SrH4O2Cl2 (C2/m, monoclinic) / LDA / unit cell volume (Z = 2) 273.7 Å³
LaYTi2O6 (Pmc21, orthorhombic) / r²SCAN+U / unit-cell volume (20 atoms) 243.2 Å³ / volume per atom 12.16 Å³
LiAlW4Si7N16 (R-3m, rhombohedral) / r2SCAN / volume of the unit cell (hexagonal axes, Z = 6) 1820 Å³
ZrTi3N5 (Cm, monoclinic) / r2SCAN / volume of the conventional unit cell (18 atoms) 209.0 Å³ / volume per atom 11.61 Å³
Ti3Si5 (P-62m) / MS0 / volume of the unit cell (Z = 1) 115.0 Å³ / volume per atom 14.38 Å³
Li7NbO6 (R3) / PBEsol / unit-cell volume (hexagonal axes) 383.6 Å³ / number of formula units Z 3
rubidium hexafluorohafnate (Fm-3m, cubic) / mBEEF / volume of the conventional unit cell (Z = 4) 692.7 Å³
Y2NiTe (Cmcm, orthorhombic) / r2SCAN / unit cell volume (16 atoms) 398.2 Å³
Hg2SeTe (P-4m2) / r2SCAN / volume of the unit cell 259.6 Å³ / number of formula units Z 2
K2CrBr4 (P4/mmm, tetragonal) / r²SCAN+rVV10 / unit cell volume 233.8 Å³ / number of atoms in the cell 7
AlSc2InN4 (I4/mmm, tetragonal) / PBEsol / conventional cell volume (16 atoms) 174.6 Å³
NiNbO4 (C2/m) / PBEsol / conventional cell volume 284.4 Å³ / number of formula units Z 4
Zr2S (P-3m1, trigonal) / HSE06 / unit cell volume 60.05 Å³ / number of atoms in the cell 3
AlSiTe3 (C2/m, monoclinic) / r²SCAN+rVV10 / cell volume V 584.9 Å³ / number of atoms in the cell 20
hcp rhenium (P63/mmc, hexagonal) / PET-OMAD-S (machine-learned potential) / unit cell volume 29.12 Å³ / number of atoms in the cell 2
L10 CoPt / MEAM (force field) / volume of the conventional unit cell 27.01 Å³ / number of formula units Z 1
LiSnP (R-3m, rhombohedral) / r2SCAN / unit cell volume (hexagonal axes) 371.4 Å³ / number of atoms in the cell 18
Sc2TiGaO (P4/mmm, tetragonal) / PBEsol / volume of the conventional unit cell 75.37 Å³ / number of formula units Z 1
TaNiSi (P-6m2) / MACE-MPA-0 (machine-learned potential) / conventional cell volume 40.51 Å³ / number of formula units Z 1
bismuth metasilicate (Aem2, orthorhombic) / r2SCAN / unit cell volume 443.2 Å³ / number of formula units Z 4
InAlBP3 (Pmn21) / PET-OMAD-S (machine-learned potential) / cell volume 220.3 Å³ / number of atoms in the cell 12
LaNi2Ge2 (I4/mmm) / PET-OMat-S (machine-learned potential) / unit-cell volume 175.2 Å³ / number of atoms in the cell 10
LiBiO2 (Iba2, orthorhombic) / r2SCAN / conventional cell volume (32 atoms) 479.4 Å³ / volume per atom 14.98 Å³
Sr2PtGa3 (Fmmm, orthorhombic) / r2SCAN / volume of the unit cell 1203 Å³ / number of atoms in the cell 48 / volume per atom 25.07 Å³